Calculated properties

zinc-blende Si0.5Ge0.5, nearest-neighbor P_Ge–P_Ge pair, an ordered alloy by HSE06 hybrid DFT (remark: P_Ge–P_Ge can rearrange into a lower defect; shallow levels aren't counted) → highest stable charge 2 e
zinc-blende indium phosphide, nearest-neighbor H_i–Sn_In pair by HSE06 hybrid DFT (remark: shallow levels aren't counted) → highest stable charge 2 e, lowest stable charge 0 e
tetragonal rutile tin dioxide, nearest-neighbor V_O–Nb_Sn pair by HSE06 hybrid DFT (remark: shallow levels aren't counted) → highest stable charge 3 e, lowest stable charge 1 e
zinc-blende gallium arsenide, nearest-neighbor H_i–O_As pair by HSE06 hybrid DFT (remark: shallow levels aren't counted) → highest stable charge 2 e, lowest stable charge 0 e
m-hafnium oxide, nearest-neighbor Zr_Hf–F_O pair by HSE06 hybrid DFT (remark: shallow levels aren't counted) → highest stable charge 1 e, lowest stable charge -1 e
monoclinic zirconia, nearest-neighbor V_Zr–Ta_Zr pair by HSE06 hybrid DFT (remark: the host may rearrange around Ta_Zr–v_Zr(+1); shallow levels aren't counted) → highest stable charge 1 e
wurtzite GaN (P63mc), C on Ga's site next to F on N's site by HSE06 hybrid DFT (remark: shallow levels aren't counted) → highest stable charge 3 e, lowest stable charge 0 e
diamond cubic Si (Fd-3m), Pt on Si's site next to interstitial F by HSE06 hybrid DFT (remark: shallow levels aren't counted) → highest stable charge 1 e, lowest stable charge -1 e
wurtzite aluminum nitride (P6_3mc, no. 186), nearest-neighbor N_i–S_N pair by HSE06 hybrid DFT (remark: S_N–N_i(+4) has rearranged away from the named sites; S_N–N_i(+4) may not be converged; shallow levels aren't counted) → highest stable charge 4 e
ordered Hf0.5Zr0.5O2 (Pc, no. 7), nearest-neighbor H_i–F_O pair, an ordered alloy by HSE06 hybrid DFT (remark: shallow levels aren't counted) → highest stable charge 2 e, lowest stable charge -2 e
β-gallium oxide (C2/m, no. 12), nearest-neighbor N_O–Ge_Ga pair by HSE06 hybrid DFT (remark: Ge_Ga–N_O(+5) is lower with its parts further apart; Ge_Ga–N_O(+5) may not be converged; shallow levels aren't counted) → highest stable charge 5 e
α-Al2O3 (R-3c), La on Al's site next to Si on Al's site by HSE06 hybrid DFT (remark: shallow levels aren't counted) → highest stable charge 3 e